DFT results

compound; space group; method; result
AsMnO₈Y₂; I-4m2, No. 119; r²SCAN+U; "mean Y Bader volume 11.9 Å^3; mean Mn Bader volume 7.7 Å^3; mean As Bader volume 7.6 Å^3; mean O Bader volume 14.8 Å^3"
sodium gadolinium bromide Na₃GdBr₆; P2₁/c, No. 14; r²SCAN+rVV10; "mean Na Bader volume 10.0 Å^3; mean Gd Bader volume 16.8 Å^3; mean Br Bader volume 40.4 Å^3"
Rb3TaTe2Se2; Fmm2; r²SCAN+rVV10; "mean Rb Bader volume 30.5 Å^3; mean Ta Bader volume 17.6 Å^3; mean Te Bader volume 55.6 Å^3; mean Se Bader volume 45.1 Å^3"
Mn3Ga; I4/mmm; r²SCAN; "mean Mn Bader volume 13.6 Å^3; mean Ga Bader volume 16.9 Å^3"
intermetallic Ba₂PdPtIn₄; Amm2, No. 38; r²SCAN; "mean Ba Bader volume 28.3 Å^3; mean Pd Bader volume 24.6 Å^3; mean Pt Bader volume 27.8 Å^3; mean In Bader volume 27.2 Å^3"
Y2NiIr2; C2/c; r²SCAN; "mean Y Bader volume 15.0 Å^3; mean Ni Bader volume 16.8 Å^3; mean Ir Bader volume 24.5 Å^3"
Cu3CoCr8Se16; P-4m2; r²SCAN; "mean Cu Bader volume 14.9 Å^3; mean Co Bader volume 14.2 Å^3; mean Cr Bader volume 10.6 Å^3; mean Se Bader volume 26.1 Å^3"
Y2PdAuGa4; Amm2; r²SCAN; "mean Y Bader volume 15.5 Å^3; mean Pd Bader volume 21.9 Å^3; mean Au Bader volume 24.8 Å^3; mean Ga Bader volume 17.9 Å^3"
intermetallic CrRhPt; C2/m, No. 12; r²SCAN; "mean Cr Bader volume 9.6 Å^3; mean Rh Bader volume 15.2 Å^3; mean Pt Bader volume 17.1 Å^3"
rubidium beryllium hydride Rb₃BeH₅; I4/mcm, No. 140; r²SCAN; "mean Rb Bader volume 28.5 Å^3; mean Be Bader volume 2.3 Å^3; mean H Bader volume 15.5 Å^3"
intermetallic Mn₂Zn; I4/mmm, No. 139; r²SCAN; "mean Mn Bader volume 13.7 Å^3; mean Zn Bader volume 15.4 Å^3"
Rh5PdSn3; P63/mcm; r²SCAN; "mean Rh Bader volume 16.5 Å^3; mean Pd Bader volume 16.0 Å^3; mean Sn Bader volume 15.0 Å^3"